DFT results

## Fe1 Nb2 Se10 Ta1 [#6]
r²SCAN+rVV10 results
ħω_p: 1.54 eV
root-mean-square Fermi velocity: 2.62 ×10⁵ m/s
bulk resistivity × electron mean free path: 59.3 ×10⁻¹⁶ Ω m²
ħω_p,min: 0.40 eV
maximum plasma frequency: 2.53 eV
resistivity–mean free path product along the best axis: 22.4 ×10⁻¹⁶ Ω m²

## Pt3 Sn4 Sr2 Zn1 [#115]
r2SCAN results
ħω_p: 4.85 eV
root-mean-square Fermi velocity: 7.19 ×10⁵ m/s
bulk resistivity × electron mean free path: 15.6 ×10⁻¹⁶ Ω m²
ħω_p,min: 3.82 eV
maximum plasma frequency: 5.30 eV
resistivity–mean free path product along the best axis: 13.1 ×10⁻¹⁶ Ω m²

## Co2 Ni1 Se4 [#227]
r2SCAN results
ħω_p: 2.42 eV
root-mean-square Fermi velocity: 3.23 ×10⁵ m/s
bulk resistivity × electron mean free path: 30.0 ×10⁻¹⁶ Ω m²

## PrNi2Ge2 [I4/mmm]
r2SCAN results
ħω_p: 4.71 eV
root-mean-square Fermi velocity: 4.72 ×10⁵ m/s
bulk resistivity × electron mean free path: 11.6 ×10⁻¹⁶ Ω m²
ħω_p,min: 4.31 eV
maximum plasma frequency: 5.43 eV
resistivity–mean free path product along the best axis: 9.89 ×10⁻¹⁶ Ω m²

## Ni1 P2 Sr1 W1 [#119]
r2SCAN results
ħω_p: 2.66 eV
root-mean-square Fermi velocity: 3.44 ×10⁵ m/s
bulk resistivity × electron mean free path: 24.6 ×10⁻¹⁶ Ω m²
ħω_p,min: 2.44 eV
maximum plasma frequency: 2.76 eV
resistivity–mean free path product along the best axis: 24.4 ×10⁻¹⁶ Ω m²

## Ti5 Zr1 [#65]
r2SCAN results
ħω_p: 3.92 eV
root-mean-square Fermi velocity: 2.86 ×10⁵ m/s
bulk resistivity × electron mean free path: 9.66 ×10⁻¹⁶ Ω m²
ħω_p,min: 3.65 eV
maximum plasma frequency: 4.04 eV
resistivity–mean free path product along the best axis: 8.75 ×10⁻¹⁶ Ω m²

## As1 C1 Ta1 Ti1 [#186]
r2SCAN results
ħω_p: 2.70 eV
root-mean-square Fermi velocity: 4.42 ×10⁵ m/s
bulk resistivity × electron mean free path: 34.9 ×10⁻¹⁶ Ω m²
ħω_p,min: 2.62 eV
maximum plasma frequency: 2.85 eV
resistivity–mean free path product along the best axis: 34.7 ×10⁻¹⁶ Ω m²

## As1 Nb1 Rh1 [#62]
r2SCAN results
ħω_p: 2.78 eV
root-mean-square Fermi velocity: 2.74 ×10⁵ m/s
bulk resistivity × electron mean free path: 18.6 ×10⁻¹⁶ Ω m²
ħω_p,min: 2.66 eV
maximum plasma frequency: 2.96 eV
resistivity–mean free path product along the best axis: 16.7 ×10⁻¹⁶ Ω m²

## Co1 Cu5 Pd6 [#71]
r2SCAN results
ħω_p: 4.80 eV
root-mean-square Fermi velocity: 4.86 ×10⁵ m/s
bulk resistivity × electron mean free path: 14.0 ×10⁻¹⁶ Ω m²
ħω_p,min: 4.64 eV
maximum plasma frequency: 4.90 eV
resistivity–mean free path product along the best axis: 12.6 ×10⁻¹⁶ Ω m²

## Au3 Pd7 Zn2 [#69]
r2SCAN results
ħω_p: 4.85 eV
root-mean-square Fermi velocity: 4.90 ×10⁵ m/s
bulk resistivity × electron mean free path: 11.8 ×10⁻¹⁶ Ω m²
ħω_p,min: 4.74 eV
maximum plasma frequency: 4.97 eV
resistivity–mean free path product along the best axis: 11.2 ×10⁻¹⁶ Ω m²

## Hf1 Sc1 Zr2 [#160]
r2SCAN results
ħω_p: 3.75 eV
root-mean-square Fermi velocity: 3.46 ×10⁵ m/s
bulk resistivity × electron mean free path: 12.8 ×10⁻¹⁶ Ω m²
ħω_p,min: 2.54 eV
maximum plasma frequency: 4.22 eV
resistivity–mean free path product along the best axis: 10.3 ×10⁻¹⁶ Ω m²

## BaMg2Ag2In2 [R-3m]
r2SCAN results
ħω_p: 4.62 eV
root-mean-square Fermi velocity: 7.74 ×10⁵ m/s
bulk resistivity × electron mean free path: 19.1 ×10⁻¹⁶ Ω m²
ħω_p,min: 2.25 eV
maximum plasma frequency: 5.43 eV
resistivity–mean free path product along the best axis: 14.1 ×10⁻¹⁶ Ω m²